[r2SCAN] Ba₂P₂TeO₉ in P1̄, calculated at 600 K: intragrain lattice thermal conductivity along a for a grain size of 100 nm = 0.77 W/mK, κ_L along b in a single 100 nm grain = 0.95 W/mK, c-axis κ_ph within one 100 nm crystallite = 0.86 W/mK
[PET-OMat-S+D3(BJ) (machine-learned potential)] MgZn₂N₂ in P3̄m1, biaxially strained by +2% in the (0001) plane: strain energy = 7.890 meV per atom, mean in-plane stress σ_∥ (positive = tensile) = 5.717 GPa
[r2SCAN] Cu2VO5 in Pnnm: energy above the convex hull = 53 meV per atom, E_coh per atom = 4.77 eV/atom, density ρ = 4.13 g/cc
[r2SCAN] MgMn2S4 in I41/amd: mean Mg Bader volume = 6.4 Å³, mean Mn Bader volume = 10.1 Å³, mean S Bader volume = 27.1 Å³
[r²SCAN+rVV10] C₁₀H₁₂N₆O in C2/c: energy above the convex hull = 379 meV per atom, E_coh per atom = 4.64 eV/atom, density ρ = 1.33 g/cc
[r²SCAN+rVV10] C₁₉H₁₆ClRh in C2: VBM-referenced center of mass of the occupied Cl 3p partial DOS = -3.34 eV
[r2SCAN] YF3 in Pnma, Ta migration by the interstitial mechanism, orthorhombic, charge +2, unpaired electrons: 1: migration energy along [0 1 0] = 1.49 eV, upper bound on the 3D migration barrier = 1.79 eV
[BEEF-vdW] TlHBr₂, (100) film, ~7 Å thick, indexed on the ordered crystal's axes, outermost Br replaced by Cl: electron affinity = 3.33 eV
[PBEsol+D3(BJ)] Ba₂GaO₃Br in P4/nmm: direction-averaged hole mass m_h (harmonic mean) = 1.628 m_e
[r2SCAN] Mg₃Al₂ in Cmmm: Al 3p contribution to N(E_F) in states per eV per Al atom = 0.43
[r²SCAN with HSE06 band edges] 4H-SiC in P6₃mc, Ar in an interstitial position: zero-phonon transition energy for electron capture by the q = +2 defect = 1.72 eV, structural relaxation energy after a defect of charge +2 captures an electron = 0.43 eV, peak emission energy E_em for electron capture at charge +2 (if radiative) = 1.29 eV, emission bandwidth at 300 K for electron capture by a center of charge +2 = 0.43 eV
[PBEsol] ordered Mg₀.₇₅Cd₀.₂₅S in P4̄3m: relative permittivity ε_r (electronic contribution, averaged over directions) = 4.585, static refractive index n(0) averaged over directions = 2.141, n_e − n_o = 0.000